compound & space group & theory & remark & result \\
\hline
H6KMnNa & I-4m2 & PBEsol & - & volume of the unit cell 226.8 Å³; number of formula units Z 2 \\
Bi2FeO6Ru & Pmm2 & PBE & doubtful & cell volume V 139.5 Å³; number of formula units Z 1 \\
ilmenite-type MgSnO3 & R-3 & LDA & - & unit cell volume (hexagonal axes, Z = 6) 330.5 Å³ \\
S4SeZn5 & I-4m2 & Stillinger-Weber (force field) & - & cell volume V 408.9 Å³; number of formula units Z 2; volume per atom 20.44 Å³ \\
Al6LiY & Fm-3m & r2SCAN & - & unit cell volume 574.7 Å³; number of formula units Z 4 \\
inverse Heusler Mn2RuSn & - & BEEF-vdW & - & volume of the unit cell 252.4 Å³; number of atoms in the cell 16; volume per atom 15.77 Å³ \\
SSe9Zr5 & P3m1 & PET-OMAD-S+D3(BJ) (machine-learned potential) & - & volume of the unit cell 335.2 Å³; number of formula units Z 1; volume per atom 22.34 Å³ \\
B4InSb5 & Imm2 & r2SCAN & - & unit cell volume (Z = 2) 415.9 Å³; volume per atom 20.79 Å³ \\
As2Lu3Se & P-3m1 & r2SCAN & - & volume of the unit cell (6 atoms) 136.1 Å³; volume per atom 22.68 Å³ \\
In2PdSe4 & P-1 & r2SCAN+rVV10 & - & volume of the conventional unit cell (Z = 1) 164.1 Å³ \\
CrN & P-6m2 & SevenNet-0 (machine-learned potential) & - & unit cell volume 16.18 Å³; number of atoms in the cell 2; volume per atom 8.091 Å³ \\
PtTa & Pmma & OFR2 & - & conventional cell volume (Z = 2) 64.08 Å³ \\